Calculated properties

KCoVO4 (I-4) by PBE -> density 2.85 g/cc, E$_{compound}$ − E$_{competing}$ phases 45 meV per atom, E$_{coh}$ per atom 5.30 eV/atom
rhombohedral V$_4$C$_3$H (#166) by r²SCAN -> density 5.79 g/cc, E$_{compound}$ − E$_{competing}$ phases 63 meV per atom, E$_{coh}$ per atom 6.02 eV/atom, total DOS at the Fermi energy 0.43 per eV per atom
Th2AlH4 (I4/mcm) by r²SCAN -> density 8.66 g/cc, E$_{compound}$ − E$_{competing}$ phases 39 meV per atom, E$_{coh}$ per atom 4.05 eV/atom, total DOS at the Fermi energy 0.21 per eV per atom
RbIrF7 (R3) by r²SCAN -> density 4.57 g/cc, E$_{compound}$ − E$_{competing}$ phases 16 meV per atom, E$_{coh}$ per atom 3.45 eV/atom
hexagonal YTe (#187) by PBEsol -> density 6.345 g/cc, nearest-neighbor distance averaged over all atoms 3.075 Å, a 4.043 Å, c 4.003 Å, mean distance between the yttrium site and the 6 closest atoms 3.075 Å
Li3FePtO5 (P21/m) by r2SCAN+U -> density 6.24 g/cc, E$_{compound}$ − E$_{competing}$ phases 52 meV per atom
scheelite-type CsTcO$_4$ by PBEsol -> density 3.89 g/cc
orthorhombic RbGaO$_2$ (#64) by r²SCAN -> density 4.45 g/cc, E$_{compound}$ − E$_{competing}$ phases 11 meV per atom, E$_{coh}$ per atom 4.31 eV/atom
rhombohedral V$_2$Fe$_4$AlSi (#166) by r²SCAN -> density 7.06 g/cc, E$_{coh}$ per atom 4.82 eV/atom, total DOS at the Fermi energy 0.63 per eV per atom
Mn2WO6 (P312) by r2SCAN+U -> density 6.52 g/cc, E$_{compound}$ − E$_{competing}$ phases 49 meV per atom
SrSiO3 (Pm-3m) by r²SCAN -> density 5.55 g/cc, E$_{compound}$ − E$_{competing}$ phases 278 meV per atom, E$_{coh}$ per atom 5.99 eV/atom [measured: SrSiO3 (hexagonal SrSiO3): density 3.65 g/cm³ (single crystal)]
Li3PS4 (I41) by r²SCAN -> density 1.86 g/cc, E$_{coh}$ per atom 3.45 eV/atom
hexagonal TiRhAl$_2$ (#187) by PBEsol -> density 5.646 g/cc, nearest-neighbor distance averaged over all atoms 2.605 Å, a 2.885 Å, c 8.355 Å, mean distance between the rhodium site and the 12 closest atoms 2.711 Å
cubic NaPrPtSn (#216) by r²SCAN -> density 9.20 g/cc, E$_{compound}$ − E$_{competing}$ phases 83 meV per atom
tetragonal ThMnSiN (#129) by r2SCAN+rVV10 -> density 7.72 g/cc, E$_{compound}$ − E$_{competing}$ phases 53 meV per atom, E$_{coh}$ per atom 5.92 eV/atom, total DOS at the Fermi energy 0.21 per eV per atom
cubic ThOsO$_4$Cl$_4$ (#216) by r2SCAN+rVV10 -> density 3.28 g/cc, E$_{coh}$ per atom 4.78 eV/atom
orthorhombic LiCrVCl$_6$ (#34) by PBE -> density 2.81 g/cc, E$_{compound}$ − E$_{competing}$ phases 26 meV per atom, E$_{coh}$ per atom 3.51 eV/atom
TiFeSi (P-62m), no spin by r²SCAN -> density 5.72 g/cc, E$_{coh}$ per atom 5.22 eV/atom, total DOS at the Fermi energy 0.67 per eV per atom [measured: TiFeSi (ordered Fe2P-type superstructure, orthorhombic, Ima2): density 5.51 g/cm³ (X-ray density)]
HP-Bi$_2$O$_3$ by PBE -> density 9.17 g/cc, E$_{compound}$ − E$_{competing}$ phases 44 meV per atom, E$_{coh}$ per atom 4.03 eV/atom [measured: Bi2O3 (P21/c): cohesive energy 3.61 eV per atom (heats of formation); Bi2O3 (α (bismite), P21/c): density 9.371 g/cm³ (X-ray)]
tetragonal Rb$_2$CrCl$_4$ (#136) by r2SCAN+rVV10 -> density 2.70 g/cc, E$_{compound}$ − E$_{competing}$ phases 76 meV per atom, E$_{coh}$ per atom 3.43 eV/atom [measured: Rb2CrCl4 (phase not stated): density 2.91 g/cm³]
tetragonal WMn$_2$Fe$_2$B$_5$ (#88) by r²SCAN -> density 8.59 g/cc, E$_{compound}$ − E$_{competing}$ phases 66 meV per atom, E$_{coh}$ per atom 5.79 eV/atom, total DOS at the Fermi energy 0.46 per eV per atom
monoclinic CdCl (#12) by r2SCAN+rVV10 -> density 4.82 g/cc, E$_{coh}$ per atom 2.33 eV/atom
monoclinic Ti$_5$Mo$_5$Ge$_2$B$_4$ (#8) by r²SCAN -> density 7.23 g/cc, E$_{compound}$ − E$_{competing}$ phases -2 meV per atom, E$_{coh}$ per atom 5.92 eV/atom, total DOS at the Fermi energy 0.40 per eV per atom
orthorhombic LuIr$_2$BeB (#63) by r²SCAN -> density 13.89 g/cc, E$_{compound}$ − E$_{competing}$ phases 18 meV per atom, E$_{coh}$ per atom 6.47 eV/atom, total DOS at the Fermi energy 0.19 per eV per atom